When LiMoO2 (P-1) is calculated with r2SCAN, the net magnetic moment is 0.00 μB per atom.
We ran r2SCAN on CsNb2HO5 (P4_1, No. 76) and found that its net magnetic moment is 0.00 μB per atom.
We ran r²SCAN+U on lithium metatitanate (C2/c, No. 15) and found that its net magnetic moment is 0.00 μB per atom.
When LiCoPdF6 (C2/m, No. 12) is calculated with r2SCAN (remark: the magnetic order is undecided), the net magnetic moment is 0.00 μB per atom.
When Mg3CoO4 (Pm-3m, No. 221) is calculated with PBE+U, the net magnetic moment is 0.00 μB per atom.
When SrHgSn (P63mc) is calculated with r²SCANh, the net magnetic moment is 0.00 μB per atom.
We ran r2SCAN on CdZrMo2S6 (P6_3/mcm, No. 193) and found that its net magnetic moment is 0.00 μB per atom.
We ran r²SCAN+rVV10 on SnBH3S (P3m1, No. 156) and found that its net magnetic moment is 0.00 μB per atom.
We ran r2SCAN on Y2BeB3 (P6/mmm, No. 191) and found that its net magnetic moment is 0.00 μB per atom.
When NiWMoAl (F-43m, No. 216) (in the TiWMoAl lattice) is calculated with r2SCAN (remark: doubtful: the cells may be in different spin or electronic states, so their differences needn't come from the stated change), the net magnetic moment is 0.25 μB per atom.
We ran PBE on TlAlSe2 (C2/c, No. 15) and found that its net magnetic moment is 0.00 μB per atom.
We ran PBE on LiGa4 (I4/m, No. 87) and found that its net magnetic moment is 0.00 μB per atom.
When LuB3O6 (Ibam, No. 72) is calculated with r²SCAN+rVV10, the net magnetic moment is 0.00 μB per atom.
We ran r2SCAN on Sm2Bi4O9 (P2, No. 3) (remark: 4f moments left out) and found that its net magnetic moment is 0.00 μB per atom.
We ran r²SCAN+rVV10 on BaO·2H2O (P4mm, No. 99) and found that its net magnetic moment is 0.00 μB per atom.
We ran r²SCAN+U on Cs3FeO4 (I222) (remark: the magnetic order is undecided) and found that its net magnetic moment is 0.00 μB per atom.